Within r²SCAN, lanthanum beryllium silicide (La3BeSi3) (space group Imm2) is found to have a unit cell volume (14 atoms) of 330.0 Å³ and a volume per atom of 23.57 Å³. Ti5Pt4Al (space group P4/mmm) was studied in r²SCAN, where its volume of the unit cell equals 157.3 Å³, its number of atoms in the cell equals 10 and its volume per atom equals 15.73 Å³. Within r2SCAN+D3(BJ), Li3As (space group Fm-3m) is found to have a cell volume V of 221.6 Å³ and a number of atoms in the cell of 16. Within MACE-MPA-0 (machine-learned potential), hafnium tin oxide (HfSnO4) (space group P-4m2) is found to have a conventional cell volume of 69.03 Å³ and a number of formula units Z of 1. Within r²SCAN, La4Rh3 (space group I-43d) is found to have a volume of the conventional unit cell (28 atoms) of 726.3 Å³ and a volume per atom of 25.94 Å³. lanthanum iridium fluoride (LaIrF6) (space group R-3m) was studied in r²SCAN, where its volume of the conventional unit cell (hexagonal axes, 24 atoms) equals 304.8 Å³ and its volume per atom equals 12.70 Å³. Sc2Ba2AsP (space group Imma) was studied in HISS, where its cell volume V equals 787.4 Å³, its number of formula units Z equals 4 and its volume per atom equals 32.81 Å³. Within r²SCAN, strontium platinum boride (SrPt3B) (space group P4mm) is found to have a cell volume V (Z = 1) of 82.95 Å³. Within SevenNet-l3i5 (machine-learned potential), ZnAu2GeS2Se2 (space group Fmm2) is found to have a unit-cell volume of 764.5 Å³ and a number of formula units Z of 4. Si3As2S3 (space group Imm2) was studied in r2SCAN+rVV10, where its volume of the conventional unit cell equals 344.0 Å³ and its number of formula units Z equals 2. Within HSEsol, cesium cadmium zinc arsenide (Cs2CdZnAs2) (space group P-6m2) is found to have a cell volume of 192.1 Å³ and a number of formula units Z of 1. scandium phosphide (ScP2) (space group P6/mmm) was studied in r²SCAN, where its unit cell volume equals 49.88 Å³ and its number of atoms in the cell equals 3. Within optB86b-vdW, Sn2ZrS2Se4 (space group P3m1) is found to have a cell volume of 224.4 Å³ and a number of atoms in the cell of 9. strontium copper oxide (Sr5Cu2O8) (space group I4/mmm) was studied in r2SCAN+U, where its unit-cell volume (30 atoms) equals 424.5 Å³ and its volume per atom equals 14.15 Å³. Within r²SCAN, titanium copper gallium germanide (Ti4CuGa3Ge2) (space group P2/m) is found to have a unit-cell volume of 151.2 Å³, a number of atoms in the cell of 10 and a volume per atom of 15.12 Å³. platinum tin sulfide (Pt31SnS32) (space group Imm2) was studied in r2SCANh, where its unit cell volume (Z = 2) equals 2401 Å³. Within GGA-PBE, ordered Sn0.25Si0.75 (space group Fmm2) is found to have a unit cell volume of 403.8 Å³ and a number of atoms in the cell of 16. Within MACE-MPA-0 (machine-learned potential), M'-TaGdO4 is found to have a cell volume V of 156.2 Å³ and a number of formula units Z of 2. Within r2SCAN+rVV10, titanium nickel arsenide (Ti3Ni4As4) (space group Pm) is found to have a unit cell volume (Z = 1) of 157.6 Å³. the Ti-Co-Ni-Sn compound Ti8CoNi9Sn8 (space group P-42m) was studied in r²SCAN, where its volume of the unit cell (Z = 1) equals 422.2 Å³ and its volume per atom equals 16.24 Å³. NaP3 (space group C2/m) was studied in GGA-PBEsol, where its unit cell volume equals 235.3 Å³ and its number of formula units Z equals 2. the Ru-Ni-Al compound Ru3NiAl4 (space group Cmmm) was studied in PET-OMat-S (machine-learned potential), where its volume of the unit cell (Z = 2) equals 211.8 Å³ and its volume per atom equals 13.24 Å³. the Ba-Rh-Ag compound Ba12Rh5Ag (space group C2/m) was studied in r2SCAN+rVV10, where its volume of the conventional unit cell (Z = 2) equals 1533 Å³. CsDyZnTe3 (space group Cmcm) was studied in GGA-PBEsol, where its conventional cell volume (24 atoms) equals 837.1 Å³. Within PET-OMat-S (machine-learned potential), gallium aluminum arsenide (Ga2AlAs3) (space group Imm2) is found to have a unit cell volume of 284.7 Å³ and a number of formula units Z of 2. Within PET-OMat-S (machine-learned potential), CdPbSSe (space group P3m1) is found to have a unit-cell volume of 132.5 Å³ and a number of formula units Z of 1. AlAuOSe (space group P4/nmm) was studied in MACE-MPA-0 (machine-learned potential), where its conventional cell volume equals 135.2 Å³ and its number of formula units Z equals 2. Within GGA-PBEsol, hafnium thallium nitride (Hf2TlN) (space group R3m) is found to have a cell volume V (hexagonal axes, Z = 3) of 198.9 Å³ and a volume per atom of 16.57 Å³. niobium sulfide (NbS2) (space group P-3m1) was studied in optB88-vdW, where its unit cell volume (Z = 1) equals 58.56 Å³ and its volume per atom equals 19.52 Å³. Within r²SCAN, barium osmium phosphide (BaOs2P2) (space group I4/mmm) is found to have a volume of the conventional unit cell (10 atoms) of 201.6 Å³. Within r2SCANh, lanthanum terbium iridium oxide (La16TbIr15O48) (space group P-1) is found to have a volume of the conventional unit cell of 1023 Å³ and a number of atoms in the cell of 80. Within r²SCAN, the Ba-Au-Sn compound Ba3Au2Sn4 (space group C2/m) is found to have a unit cell volume of 600.7 Å³, a number of formula units Z of 2 and a volume per atom of 33.37 Å³.